First-principles data

With HSE06, we obtain for O7P2V (P21/c) a calculated smallest direct band-gap energy Eg,dir of 2.97 eV.
With r2SCAN, we obtain for AlCoGaS4 (P4122) a calculated smallest direct band-gap energy Eg,dir of 1.07 eV.
With HSE06, we obtain for F9O3V4 (P1) a calculated smallest direct band-gap energy Eg,dir of 2.29 eV.
With HSE06, we obtain for Ba2PdF6 (Cmce) a calculated smallest direct band-gap energy Eg,dir of 4.13 eV and a calculated electronic band gap Eg with SOC included of 4.04 eV.
With HSE06, we obtain for CsS2Sc (R-3m) a calculated smallest direct band-gap energy Eg,dir of 3.45 eV and a calculated electronic band gap Eg with SOC included of 2.55 eV.
With r2SCAN+rVV10, we obtain for CsGdMnTe3 (Cmcm) a calculated smallest direct band-gap energy Eg,dir of 1.76 eV and a calculated electronic band gap Eg with SOC included of 1.54 eV.
With HSE06, we obtain for Ga2O5Ti (P21/c) a calculated smallest direct band-gap energy Eg,dir of 5.16 eV, a volumetric mass density of 5.03 g/cm^3 and an energy relative to competing phases of 40 meV/atom.
Calculations on Cu4O(AsO4)2 (Pnma) with r2SCAN yield a calculated smallest direct band-gap energy Eg,dir of 1.12 eV.
With HSE06, we obtain for O6PoSr2Zn (C2/m) a calculated smallest direct band-gap energy Eg,dir of 1.62 eV, a calculated electronic band gap Eg with SOC included of 1.64 eV and a calculated Eg^dir (with SOC) of 1.64 eV.
Calculations on GdMnO6Sb (P312) with HSE06 yield a calculated smallest direct band-gap energy Eg,dir of 4.32 eV and a calculated electronic band gap Eg with SOC included of 4.17 eV.
Calculations on RhF5 (C2/c) with HSE06 yield a calculated smallest direct band-gap energy Eg,dir of 1.75 eV.
With HSE06, we obtain for C10H11BrClNO3 (P21) a calculated smallest direct band-gap energy Eg,dir of 4.81 eV and a calculated electronic band gap Eg with SOC included of 4.74 eV.
Calculations on PbBi2Po4 (R-3m) with HSE06+D3 yield a calculated smallest direct band-gap energy Eg,dir of 0.17 eV, a volumetric mass density of 10.05 g/cm^3 and an energy relative to competing phases of 1 meV/atom.
In experiments on Cu2Se3Si (Cc), the density is 5.15 g/cm³ (β, monoclinic). With B3LYP, we obtain for Cu2Se3Si (Cc) a calculated smallest direct band-gap energy Eg,dir of 1.55 eV, a calculated electronic band gap Eg with SOC included of 1.52 eV, a volumetric mass density of 4.88 g/cm^3 and an energy relative to competing phases of -18 meV/atom.
Calculations on Li12N6U (R-3) with HSE06 yield a calculated smallest direct band-gap energy Eg,dir of 2.88 eV, a calculated electronic band gap Eg with SOC included of 2.52 eV and a calculated Eg^dir (with SOC) of 2.80 eV.
Calculations on Eu2O12S3 (R-3c) with HSE06 yield a calculated smallest direct band-gap energy Eg,dir of 3.08 eV.